[DFT (r2SCAN)] PdPo (space group P63/mmc): unit cell volume = 93.96 Å³, number of atoms in the cell = 4, volume per atom = 23.49 Å³
[SevenNet-l3i5+D3(BJ) (machine-learned potential)] cubic Ba4Ga6O12S (space group I-43m): volume of the conventional unit cell (46 atoms) = 930.5 Å³
[r2SCAN+rVV10] tetragonal Ag4BaS3 (silver barium sulfide) (space group P4/mmm): volume of the unit cell = 170.1 Å³, number of formula units Z = 1
[r2SCAN+rVV10] NaCd2InSe3S (space group Cm): conventional cell volume = 451.1 Å³, number of formula units Z = 2, volume per atom = 28.19 Å³
[hybrid DFT (HSE06)] orthorhombic Ga2RuO6 (gallium ruthenium oxide) (space group Pna21): unit cell volume (36 atoms) = 411.1 Å³
[MACE-MPA-0 (machine-learned potential)] monoclinic Sr2MgGa3 intermetallic (space group Cm): unit cell volume = 307.8 Å³, number of atoms in the cell = 12
[DFT (r2SCAN)] tetragonal YbPd2SiP (space group I4mm): cell volume V = 166.0 Å³, number of formula units Z = 2, volume per atom = 16.60 Å³
[PET-OMat-S (machine-learned potential)] FeCo5Te6 (space group R-3): volume of the unit cell (hexagonal axes, 36 atoms) = 627.6 Å³